AuCuInGaTe2Se2 [P1] / optPBE-vdW / volume of the conventional unit cell 229.8 Å³ / number of formula units Z 1
TaTiAl2 [P4/mmm] / DFT (PBEsol) / volume of the conventional unit cell 193.0 Å³ / number of atoms in the cell 12
Ta2Ni7 [C2/m] / EAM (force field) / volume of the conventional unit cell 214.9 Å³ / number of formula units Z 2 / volume per atom 11.94 Å³
NaRhS2 [R-3m] / DFT (PBEsol) / volume of the conventional unit cell (hexagonal axes, Z = 3) 208.4 Å³
Pm2Zr2O7 [Ama2] / DFT (r2SCAN) / volume of the conventional unit cell (44 atoms) 599.7 Å³
VGa12 [Im-3] / PET-OMat-S (machine-learned potential) / volume of the conventional unit cell 456.1 Å³ / number of atoms in the cell 26
La2CrO6 [C2/c] / r2SCAN+rVV10 / volume of the conventional unit cell (Z = 4) 506.3 Å³ / volume per atom 14.06 Å³
RbPt2O3 [R-3m] / DFT (PBE) / volume of the conventional unit cell (hexagonal axes, Z = 6) 679.7 Å³
MgBeMo3O8 [P3m1] / hybrid DFT (HSE06) / volume of the conventional unit cell (13 atoms) 132.6 Å³
ReIr3 [P63/mmc] / mBEEF / volume of the conventional unit cell 109.3 Å³ / number of atoms in the cell 8
Ca7In3N2 [Cmmm] / DFT (r2SCAN) / volume of the conventional unit cell 589.9 Å³ / number of atoms in the cell 24
RuIr2Zn9 [P-3m1] / DFT (r2SCAN) / volume of the conventional unit cell (12 atoms) 163.2 Å³
PtSi2S6 [P-31m] / r2SCAN+rVV10 / volume of the conventional unit cell (Z = 1) 168.4 Å³
Sc2BiAsO6 [R3m] / MACE-MPA-0 (machine-learned potential) / volume of the conventional unit cell (hexagonal axes) 458.6 Å³ / number of formula units Z 3
LaCO [C2/m] / r2SCAN+rVV10 / volume of the conventional unit cell 204.1 Å³ / number of atoms in the cell 12
CsCdTlCl6 [P312] / r2SCAN+SOC / volume of the conventional unit cell 314.0 Å³ / number of formula units Z 1
Sr2PbHf3O9 [P4/mmm] / MACE-MPA-0 (machine-learned potential) / volume of the conventional unit cell 213.8 Å³ / number of formula units Z 1 / volume per atom 14.25 Å³
CdZnTe2 [P3m1] / r2SCAN+D4 / volume of the conventional unit cell 126.0 Å³ / number of atoms in the cell 4 / volume per atom 31.51 Å³
Ag4C4N4Te3S [Pm] / MACE-MPA-0 (machine-learned potential) / volume of the conventional unit cell (16 atoms) 409.8 Å³
CaCu2 [Imma] / DFT (r2SCAN) / volume of the conventional unit cell 218.3 Å³ / number of formula units Z 4
Ni2Mo2Si3Ge [P4mm] / DFT (PBEsol) / volume of the conventional unit cell 102.4 Å³ / number of formula units Z 1 / volume per atom 12.79 Å³
Al3GaP4 [P-43m] / DFT (PBEsol) / volume of the conventional unit cell (8 atoms) 163.1 Å³ / volume per atom 20.39 Å³
AsPSe3 [P3] / DFT (r2SCAN) / volume of the conventional unit cell (60 atoms) 1607 Å³
ZrH4 [Cmcm] / DFT (PBEsol) / volume of the conventional unit cell (20 atoms) 192.7 Å³ / volume per atom 9.633 Å³